Calculated properties

compound, symmetry, functional, result
MnPd2Ag, I4/mmm, r2SCAN, plasma frequency 5.26 eV; rms Fermi velocity 7.28 ×10⁵ m/s; resistivity times mean free path 13.4 ×10⁻¹⁶ Ω m²; lowest plasma frequency 5.22 eV; highest plasma frequency 5.35 eV; resistivity times mean free path along best axis 12.4 ×10⁻¹⁶ Ω m²
GeTaF7, P21/m, r²SCAN+rVV10, mean Bader basin volume (Ge) 16.0 Å³; mean Bader basin volume (Ta) 8.6 Å³; mean Bader basin volume (F) 13.1 Å³
titanium niobium telluride (TiNbTe4), P2/m, vdW-DF3-opt2, density 6.88 g/cm³; energy above competing phases 29 meV/atom; states at Fermi level 0.66 per eV per atom
CrP4 (chromium tetraphosphide), C2/c, r2SCAN, mean phonon frequency (Cr) 265 cm-1; mean phonon frequency (P) 335 cm-1